First-principles data

CaPdF₄ in I4/mcm, no. 140, valence-band holes by HSE06+SOC (remark: The holes are so heavy that they may hop rather than move in bands, which the calculation assumes) -> maximum power factor divided by relaxation time at 300 K 8.3 ×10¹⁰ W/(m K² s), maximum power factor divided by relaxation time at 600 K 6.0 ×10¹⁰ W/(m K² s), maximum power factor divided by relaxation time at 900 K 4.4 ×10¹⁰ W/(m K² s)
BaLa₂In₂S₇ in Pbam, no. 55, electrons in the conduction band by HSE06+SOC -> highest power factor normalised by the relaxation time at 300 K with a Seebeck coefficient of magnitude no less than 100 microvolts per K 2.1 ×10¹⁰ W/(m K² s), highest power factor normalised by the relaxation time at 600 K with a Seebeck coefficient of magnitude no less than 100 microvolts per K 8.9 ×10¹⁰ W/(m K² s)
Sr₂Cu₂S₃ in C2/m, no. 12, electrons in the conduction band by HSE06+SOC -> maximum power factor divided by relaxation time at 300 K 7.1 ×10¹⁰ W/(m K² s), maximum power factor divided by relaxation time at 600 K 19 ×10¹⁰ W/(m K² s), maximum power factor divided by relaxation time at 900 K 31 ×10¹⁰ W/(m K² s)
LiYW₂O₈ in P2/c, no. 13, valence-band holes by r2SCAN+SOC -> maximum power factor divided by relaxation time at 300 K 7.9 ×10¹⁰ W/(m K² s)
Pd₃PtS₄ in P4₂/m, no. 84, electrons in the conduction band by r2SCAN+SOC (remark: The undoped crystal's own electrons and holes change the coefficient by 10 μV/K or more up to 10¹⁹ per cm³ at 300 K, up to 10²⁰ at 600 K and up to 10²⁰ at 900 K, and the second set's often at heavier doping and lower temperature too. Those values hang on the gap, and on giving electrons and holes the same relaxation time. r2SCAN usually makes a gap too narrow. HSE06 gives these bands a gap of 0.76 eV) -> maximum power factor divided by relaxation time at 300 K 7.3 ×10¹⁰ W/(m K² s), maximum power factor divided by relaxation time at 600 K 22 ×10¹⁰ W/(m K² s), maximum power factor divided by relaxation time at 900 K 37 ×10¹⁰ W/(m K² s)
LuRh₃C in Pm3̄m, no. 221, electrons in the conduction band by HSE06+SOC -> maximum power factor divided by relaxation time at 300 K 1.6 ×10¹⁰ W/(m K² s), maximum power factor divided by relaxation time at 600 K 6.0 ×10¹⁰ W/(m K² s), maximum power factor divided by relaxation time at 900 K 11 ×10¹⁰ W/(m K² s)
Sr₂ZnWO₆ in Fm3̄m, no. 225, valence-band holes by HSE06+SOC -> maximum power factor divided by relaxation time at 300 K 53 ×10¹⁰ W/(m K² s), maximum power factor divided by relaxation time at 600 K 110 ×10¹⁰ W/(m K² s), maximum power factor divided by relaxation time at 900 K 130 ×10¹⁰ W/(m K² s)
Mg3HfTi2N6 in C2/m, holes by r2SCAN+SOC (remark: The undoped crystal's own electrons and holes change the coefficient by 10 μV/K or more up to 10¹⁹ per cm³ at 900 K, and the second set's often at heavier doping and lower temperature too. Those values hang on the gap, and on giving electrons and holes the same relaxation time. r2SCAN usually makes a gap too narrow. HSE06 gives these bands a gap of 1.49 eV) -> maximum power factor divided by relaxation time at 300 K 14 ×10¹⁰ W/(m K² s), maximum power factor divided by relaxation time at 600 K 44 ×10¹⁰ W/(m K² s), maximum power factor divided by relaxation time at 900 K 75 ×10¹⁰ W/(m K² s)